DFT results

compound, symmetry, theory, result
hexagonal ordered W0.25Mo0.75S2, "P63/mmc, no. 194", HSE06+D3, cell volume V 403.2 Å³; number of atoms in the cell 24
B2 HfRu, -, vdW-DF2, conventional cell volume 36.28 Å³; number of formula units Z 1
cubic Cr1 Mn1 Si1 V1, "F-43m, no. 216", GGA-PBEsol, conventional cell volume 182.4 Å³; number of atoms in the cell 16
hexagonal Be3 O4 Sr1, "P-62c, no. 190", r²SCAN, volume of the unit cell (Z = 2) 162.6 Å³
rhombohedral ordered Si0.5Ge0.4Sn0.1, "R3m, no. 160", GFN1-xTB (tight binding), volume of the conventional unit cell (hexagonal axes) 709.8 Å³; number of atoms in the cell 30
orthorhombic Al1 As3 Ga1 In1, "Imm2, no. 44", PET-OMat-S (machine-learned potential), conventional cell volume (Z = 2) 306.5 Å³
rhombohedral C2 Pb1 Si1, "R3m, no. 160", GGA-PBEsol, cell volume (hexagonal axes) 167.7 Å³; number of atoms in the cell 12; volume per atom 13.98 Å³
Hg2Mg2S3Se, P3m1, PET-OMat-S (machine-learned potential), unit cell volume 414.4 Å³; number of formula units Z 2
monoclinic Pt1 Sc2 Si1, "P21/m, no. 11", r²SCAN, cell volume 150.1 Å³; number of formula units Z 2
alpha-manganese molybdate, -, PBE0, conventional cell volume 693.1 Å³; number of formula units Z 8; volume per atom 14.44 Å³
Co3B2, P4/mbm, r²SCAN, volume of the unit cell 83.30 Å³; number of atoms in the cell 10
monoclinic potassium molybdate, "C2/m, no. 12", r2SCAN+rVV10, unit cell volume 492.2 Å³; number of formula units Z 4